Calculated properties

Calculations on Ba7CaZr8O24 in Pm-3m with rigid-ion Morse (force field) yield a unit cell volume of 587.2 Å³ and a number of atoms in the cell of 40.
With r2SCANh, we obtain for Tl2Cu7Mg16Al7Se32 in P-42m a unit cell volume of 1577 Å³ and a number of formula units Z of 1.
Calculations on W2PdPt5 in C222 with EAM (force field) yield a unit cell volume of 253.8 Å³, a number of formula units Z of 2 and a volume per atom of 15.86 Å³.
With DFT (PBEsol), we obtain for HfZrRh4 in F-43m a unit cell volume (24 atoms) of 383.4 Å³.
Calculations on Mg2CdZnO4 in Pm with MACE-MPA-0 (machine-learned potential) yield a unit cell volume (8 atoms) of 106.6 Å³.
Calculations on Rb2Ce2HfS6 in C2/m with r2SCAN+rVV10 yield a unit cell volume (22 atoms) of 655.4 Å³ and a volume per atom of 29.79 Å³.
With r2SCAN meta-GGA, we obtain for Zn2VSe4 in I-4 a unit cell volume (14 atoms) of 339.7 Å³.
Calculations on Sc7As3Te6 in C2/m with r2SCAN+rVV10 yield a unit cell volume of 828.5 Å³, a number of formula units Z of 2 and a volume per atom of 25.89 Å³.
With DFT (PBEsol), we obtain for Ge2Sn2STe3 in P4mm a unit cell volume of 215.7 Å³ and a number of atoms in the cell of 8.
With r2SCAN meta-GGA, we obtain for NaMoNi4Cu2 in I-4m2 a unit cell volume of 467.2 Å³ and a number of atoms in the cell of 32.
With r2SCAN meta-GGA, we obtain for NiCN2 in P-6m2 a unit cell volume (8 atoms) of 78.89 Å³.
Calculations on SiSO4 in P1 with r2SCAN+rVV10 yield a unit cell volume of 728.5 Å³ and a number of atoms in the cell of 54.
With MACE-MPA-0 (machine-learned potential), we obtain for SnGe3 in R3m a unit cell volume (hexagonal axes) of 314.2 Å³, a number of atoms in the cell of 12 and a volume per atom of 26.18 Å³.
Calculations on BaN3Cl in P21/m with r2SCAN meta-GGA yield a unit cell volume of 193.6 Å³, a number of formula units Z of 2 and a volume per atom of 19.36 Å³.
With DFT (PBEsol), we obtain for Co5PtNi2 in Cm a unit cell volume of 178.1 Å³ and a number of formula units Z of 2.
Calculations on Ni3Pd3Sn2 in Pmm2 with DFT (PBEsol) yield a unit cell volume of 113.6 Å³, a number of formula units Z of 1 and a volume per atom of 14.20 Å³.
Calculations on Tl2PbOsO6 in R-3 with r2SCAN meta-GGA yield a unit cell volume (hexagonal axes, 30 atoms) of 462.3 Å³.
With r2SCAN meta-GGA, we obtain for SrRuPdAs2 in I-4m2 a unit cell volume (10 atoms) of 203.2 Å³.
With r2SCAN meta-GGA, we obtain for Fe8Co15B6 in Fm-3m a unit cell volume (116 atoms) of 1152 Å³.
With SevenNet-0 (machine-learned potential), we obtain for AgAlGe2O6 in R-3 a unit cell volume (hexagonal axes, 30 atoms) of 392.0 Å³.
With r2SCANh, we obtain for Mg2Mo3O8 in P63mc a unit cell volume of 282.1 Å³, a number of atoms in the cell of 26 and a volume per atom of 10.85 Å³.
With DFT (PBE), we obtain for C14 YMg2 a unit cell volume (Z = 4) of 312.7 Å³ and a volume per atom of 26.06 Å³.
With DFT (PBE), we obtain for α-gallium sesquioxide a unit cell volume (hexagonal axes) of 307.7 Å³, a number of atoms in the cell of 30 and a volume per atom of 10.26 Å³.
Calculations on Li3CuS2 in Ibam with r2SCAN+rVV10 yield a unit cell volume (Z = 4) of 379.0 Å³ and a volume per atom of 15.79 Å³.